Calculated properties

crystal & space group & method & HSE06 mean phonon frequency ⟨ω⟩ [cm-1] & harmonic ZPVE at the HSE06 level [meV atom⁻¹] & HSE06 frequency of the lowest cell-doubling zone-boundary mode (imaginary modes shown as negative) [cm-1] & highest phonon wavenumber from the HSE06 hybrid functional [cm-1] \\
\hline
monoclinic Ag₂ZnSiSe₂S₂ & C2 & harmonic phonons in HSE06 (as a correction to r²SCAN's) & 185 & 34.3 & 30 & 523 \\